PET-OMat-S+D3(BJ) (machine-learned potential) run on LuAgSSe (C2/m) finished: volume of the conventional unit cell (16 atoms) = 369.6 Å³
PET-OMAD-S (machine-learned potential) run on Zr3MoC4 (C2/m, no. 12) finished: volume of the conventional unit cell = 190.9 Å³, number of atoms in the cell = 16, volume per atom = 11.93 Å³
r2SCAN meta-GGA run on Y2MgH3 (P4/nmm) finished: volume of the conventional unit cell (Z = 2) = 184.8 Å³
HSE06 hybrid DFT run on Li3LaSb2 (P-3m1, no. 164) finished: volume of the conventional unit cell = 137.3 Å³, number of atoms in the cell = 6
PET-OMAD-S (machine-learned potential) run on ordered Ga0.5Al0.5Sb0.5P0.5 (P3m1, no. 156) finished: volume of the conventional unit cell = 97.60 Å³, number of atoms in the cell = 4
PBE0 run on SrO2 (I4/mmm) finished: volume of the conventional unit cell (6 atoms) = 83.70 Å³, volume per atom = 13.95 Å³
r2SCAN meta-GGA run on In2Al5N4 (P3m1, no. 156) finished: volume of the conventional unit cell (Z = 1) = 154.4 Å³, volume per atom = 14.04 Å³
Stillinger-Weber (force field) run on CdHgSTe (R3m) finished: volume of the conventional unit cell (hexagonal axes) = 349.6 Å³, number of atoms in the cell = 12
HSE06 hybrid DFT run on LiSbS2 (Pnma, no. 62) finished: volume of the conventional unit cell = 354.9 Å³, number of formula units Z = 4, volume per atom = 22.18 Å³
PET-OMat-S (machine-learned potential) run on W2TeO9 (Cmmm, no. 65) finished: volume of the conventional unit cell (Z = 2) = 369.3 Å³
OFR2 run on InYAl (P63/mmc, no. 194) finished: volume of the conventional unit cell (6 atoms) = 134.7 Å³
r2SCAN meta-GGA run on Ac2ScInS6 (P21/c, no. 14) finished: volume of the conventional unit cell = 487.0 Å³, number of formula units Z = 2